DFT results

Within DFT-r2SCAN, hexagonal SnTi5 (space group P-62m) is found to have a volume of the conventional unit cell of 107.2 Å³ and a number of formula units Z of 1.
Within DFT-r2SCAN, orthorhombic CdV4O10 (space group Amm2) is found to have a cell volume V of 441.4 Å³ and a number of formula units Z of 2.
Within PET-MAD-S 1.6 (machine-learned potential), orthorhombic tantalum digermanide (TaGe2) (space group Fddd) is found to have a unit cell volume of 382.7 Å³ and a number of atoms in the cell of 24.
Within PBE+rVV10L, W2Se3Te (space group P3m1) is found to have a unit-cell volume (6 atoms) of 131.7 Å³.
Within DFT-r2SCAN, rhombohedral Na3VS3O12 (space group R3c) is found to have a cell volume V (hexagonal axes) of 1396 Å³, a number of atoms in the cell of 114 and a volume per atom of 12.25 Å³.
orthorhombic Ir2CuO5 (space group Pmma) was studied in DFT-r2SCAN, where its unit cell volume equals 175.8 Å³ and its number of formula units Z equals 2.
orthorhombic AlMo3NbTi (space group Amm2) was studied in PET-MAD-S 1.6 (machine-learned potential), where its unit-cell volume (Z = 2) equals 190.3 Å³ and its volume per atom equals 15.86 Å³.
Within rVV10, triclinic C8H6F4 (space group P-1) is found to have a cell volume of 166.6 Å³ and a number of atoms in the cell of 18.
Within r2SCAN+rVV10, orthorhombic PuMgCsSe3 (space group Cmcm) is found to have a conventional cell volume (24 atoms) of 770.6 Å³.
rhombohedral GaInS3 (space group R32) was studied in DFT-PBEsol, where its unit cell volume (hexagonal axes, 30 atoms) equals 597.7 Å³.
rhombohedral Zn3Hg2S3Te2 (space group R3m) was studied in DFT-HSE06, where its volume of the conventional unit cell (hexagonal axes, 30 atoms) equals 772.6 Å³.
orthorhombic V3BO6 (space group Pnma) was studied in DFT-r2SCAN, where its volume of the unit cell equals 378.4 Å³ and its number of formula units Z equals 4.
Within SevenNet-l3i5 (machine-learned potential), monoclinic Ni2CoCrB4 (space group Pm) is found to have a volume of the unit cell (Z = 1) of 65.68 Å³.
monoclinic Y6Nd6B5I49 (space group C2) was studied in DFT-r2SCAN, where its cell volume equals 6337 Å³ and its number of formula units Z equals 2.
Within OFR2, hexagonal La2RbNaO4 (space group P-6m2) is found to have a volume of the conventional unit cell of 141.8 Å³ and a number of formula units Z of 1.
orthorhombic Cu6ZrSc (space group Pmm2) was studied in DFT-r2SCAN, where its conventional cell volume (Z = 1) equals 112.3 Å³.